Q: What does DFT-PBEsol give for cubic boron monoarsenide (space group F-43m, No. 216)?
A: The cell volume (8 atoms) is 109.1 Å³.

Task: estimate the HSE06+D3 result for C2HgN2O2 (space group C2/m, No. 12).
Answer: unit-cell volume (14 atoms) 216.8 Å³ and volume per atom 15.49 Å³

Q: What does DFT-PBEsol give for Ba2Ni3S5 (space group Cmmm, No. 65)?
A: The volume of the unit cell is 439.1 Å³, the number of atoms in the cell is 20 and the volume per atom is 21.95 Å³.

Task: estimate the r2SCAN+rVV10+SOC result for Cl2HgI2Pb2 (space group Cm, No. 8).
Answer: cell volume (Z = 2) 514.5 Å³ and volume per atom 36.75 Å³

Q: What does DFT-PBEsol give for CuNbO3 (space group R-3, No. 148)?
A: The cell volume (hexagonal axes) is 333.8 Å³ and the number of formula units Z is 6.

Task: estimate the r2SCAN+D3(BJ) result for NbS2Se2Sn (space group Cm, No. 8).
Answer: volume of the conventional unit cell (12 atoms) 280.5 Å³ and volume per atom 23.37 Å³

Q: What does DFT-PBEsol give for As3Ge (space group Im-3m, No. 229)?
A: The volume of the conventional unit cell is 155.0 Å³ and the number of formula units Z is 2.

Q: What does DFT-PBEsol give for Si2TaZr (space group P4/mmm, No. 123)?
A: The unit cell volume is 70.76 Å³ and the number of atoms in the cell is 4.

Q: What does DFT-r2SCAN give for Gd2O5Re (space group P4/n, No. 85)?
A: The unit cell volume (Z = 4) is 420.2 Å³.

Q: What does GFN1-xTB (tight binding) give for CdPb3Te4 (space group R-3m, No. 166)?
A: The cell volume (hexagonal axes, Z = 3) is 715.3 Å³.

Q: What does DFT-PBEsol give for GeSeSnTe (space group R3m, No. 160)?
A: The cell volume (hexagonal axes) is 316.1 Å³ and the number of formula units Z is 3.

Task: estimate the DFT-PBEsol result for Ga2LaLu2 (space group I4/mmm, No. 139).
Answer: cell volume V 251.2 Å³, number of atoms in the cell 10 and volume per atom 25.12 Å³

Task: estimate the DFT-r2SCAN result for Zn4AlPS4 (space group Imm2).
Answer: unit cell volume (20 atoms) 394.8 Å³

Q: What does r2SCAN+U give for Cu3NiO5 (space group P6_3/mmc, No. 194)?
A: The unit cell volume (18 atoms) is 188.1 Å³.

Task: estimate the PET-OMat-S (machine-learned potential) result for CrMoO6 (space group Pmc2_1, No. 26) (remark: doubtful: it relaxed to a cell whose proportions differ from the given one's by over 8%).
Answer: unit cell volume 279.4 Å³ and number of formula units Z 2

Task: estimate the DFT-HSE06 result for AlC3Nb4 MAX phase.
Answer: volume of the unit cell 204.2 Å³ and number of formula units Z 2

Q: What does revPBE give for BiLi2S4Y (space group C2/m, No. 12)?
A: The cell volume (Z = 2) is 350.7 Å³.

Q: What does DFT-PBE give for CoNiSi4 (space group R-3m, No. 166)?
A: The unit cell volume (hexagonal axes) is 234.1 Å³, the number of atoms in the cell is 18 and the volume per atom is 13.00 Å³.

Task: estimate the BEEF-vdW result for Mg3Y3PtAuAl (space group P-6).
Answer: cell volume V (Z = 1) 206.0 Å³

Task: estimate the DFT-PBEsol result for chromic oxide (space group R-3c, No. 167).
Answer: unit cell volume (hexagonal axes) 280.5 Å³ and number of formula units Z 6

Task: estimate the DFT-PBEsol result for GaI4In2Na (space group P2/m, No. 10).
Answer: volume of the conventional unit cell (8 atoms) 290.2 Å³

Q: What does DFT-r2SCAN give for PbSeSnTe (space group R3m, No. 160)?
A: The unit cell volume (hexagonal axes, Z = 3) is 374.2 Å³.

Q: What does r2SCAN+D3(BJ)-ATM give for ZrTi2CuGa2 (space group I4/mmm)?
A: The unit cell volume is 379.6 Å³, the number of formula units Z is 4 and the volume per atom is 15.82 Å³.

Task: estimate the DFT-r2SCAN result for AsGaInP (space group R3m, No. 160).
Answer: volume of the unit cell (hexagonal axes, 12 atoms) 290.9 Å³ and volume per atom 24.25 Å³